DFT results

Crystal  Symmetry  Case  Functional  Result
tetragonal Hf2ZrIn  P4/mmm  -  HISS  lowest zone-center optical phonon frequency (negative if imaginary) 87.41 cm⁻¹
tetragonal Ca2ScPt7Ge3  I-4m2  -  r2SCAN meta-GGA  lightness (L*) 80; a* value -1; color parameter b* 5; chroma (C*ab) 5
orthorhombic Na2Ce2Cl7  Imm2  -  r²SCAN+U shifted to the HSE06 gap  n (E ∥ a, λ = 589 nm) 1.17; refractive index at 589 nm for light polarized along b 1.84; refractive index nc at 589 nm 1.68
chalcopyrite ZnGeAs2  I-42d  V on Zn's site  r²SCAN with HSE06 band edges  transition level ε(0/+) measured from the VBM 0.62 eV; donor ionization energy (0/+) 0.41 eV
triclinic Hf2ON2  P1  S_{i}  r²SCAN, against HSE06's band edges  donor energy level below the bottom of the conduction band 1.82 eV; acceptor ionisation energy (EA − EV) 1.80 eV; min(ET − EV, EC − ET) for the deepest defect level 1.28 eV
Cu2SiO3  Cmc21  -  r2SCAN meta-GGA  elastic tensor component C44 34.8 GPa; elastic tensor component C55 4.3 GPa; elastic tensor component C66 1.6 GPa
monoclinic C10H10LiNO3  C2  -  r²SCAN with spin–orbit coupling  magnitude of the valence-band spin splitting 0.00 meV; conduction-band spin splitting 0.00 meV
trigonal NiCu5  P-3m1  -  PBEsol+DMFT  maximum dynamically screened moment of a d shell in the paramagnetic state 0.198 Bohr magnetons; max. instantaneous d moment 0.996 Bohr magnetons; quasiparticle mass renormalization 1.481
NiPdB  P21/m  -  r2SCAN meta-GGA  average Bader volume of Ni 9.9 Å3; average Bader volume of Pd 15.3 Å3; average Bader volume of B 6.3 Å3
Ag3Sb/β-Ga2O3(100) contact  -  -  r2SCAN meta-GGA  interface energy E_int 0.93 J m-2
orthorhombic Na3Ba2EuBiSb2  Amm2  -  r²SCAN+rVV10  calculated minimum vertical gap between the valence and conduction bands 0.19 eV; calculated band gap with SOC 0.00 eV
orthorhombic Br3F  Cmc21  -  rVV10  lowest zone-center optical phonon frequency (negative if imaginary) 11.37 cm⁻¹